formula & space group & functional & result \\
\hline
Ta3Te2 & I4/mmm & r²SCAN+D3(BJ) & volume of the unit cell (Z = 2) 221.1 Å³ \\
LiMgIr2As & Cc, monoclinic & r2SCAN & volume of the unit cell 349.4 Å³; number of atoms in the cell 20; volume per atom 17.47 Å³ \\
AlGa3S4F4 & P3m1, trigonal & rVV10 & volume of the unit cell 234.7 Å³; number of formula units Z 1; volume per atom 19.55 Å³ \\
Na2HgSiSe4 & I-42m, tetragonal & HISS & volume of the unit cell 445.7 Å³; number of formula units Z 2 \\
SrTiO3 & R3m, rhombohedral & PBE & volume of the unit cell (hexagonal axes, Z = 3) 185.1 Å³ \\
PbSiN2 & I-42d, tetragonal & HSE06 & volume of the unit cell (16 atoms) 215.4 Å³; volume per atom 13.46 Å³ \\
Ag6SiSO8 & I4_1/amd, tetragonal & MACE-MPA-0 (machine-learned potential) & volume of the unit cell (64 atoms) 914.3 Å³ \\
La3FeBi & R3m, rhombohedral & HSE12s+SOC & volume of the unit cell (hexagonal axes, Z = 3) 439.0 Å³ \\